N on S's site in Cu2Al2Te3S [C2] was studied in HSE06 hybrid DFT, where its acceptor level (0/1-) above Ev equals 0.06 eV and its acceptor level (0/1-) below Ec equals 2.00 eV.
GaSr3O [Pm-3m] was studied in optB88-vdW, where its average volume per atom equals 26.8 A^3/atom.
Within the study of adsorption in HSE06 (starting from r2SCAN's structures), the (10-14) facet of ZrCaN2 [R-3m] (remark: at this coverage) is found to have a HSE06 adsorption energy of H of 0.02 eV.
PdNiSr6 [P-31c] was studied in r2SCAN meta-GGA, where its second-order elastic constant C11 equals 31.5 GPa, its second-order elastic constant C12 equals 10.6 GPa, its second-order elastic constant C13 equals 10.4 GPa, its second-order elastic constant C33 equals 38.2 GPa, its second-order elastic constant C44 equals 9.8 GPa and its second-order elastic constant C15 equals -1.2 GPa.
Within r2SCAN meta-GGA, a Ta_Fe center (next to 4 Fe and 4 Si) in D03 Fe3Si (1 out of 24) is found to have an energy of substitution of 0.58 eV.
Within DFT-LDA, Ta2WGe2 [P4/mbm] (-1.5% biaxial strain in the (001) plane) is found to have an average volume per atom of 15.3 A^3/atom.
Within HSE06 hybrid DFT, AgMn2InTe4 [I-42m] (-1.5% biaxial strain in the (001) plane) is found to have a wavenumber of the lowest-lying optical phonon at the Brillouin zone centre (negative if imaginary) of 38.45 cm^-1.
Sc4CaSb5 [Immm] was studied in r2SCAN+rVV10, where its unscreened Drude plasma frequency ħω_p equals 2.68 eV, its minimum unscreened plasma energy over polarizations equals 1.94 eV, its first (lowest) plasmon energy equals 15.23 eV, its αs (opaque sample) equals 57 %, its visible light transmittance of a 10 nm film equals 34 % and its energy width ΔE of the hyperbolic window equals 0.00 eV.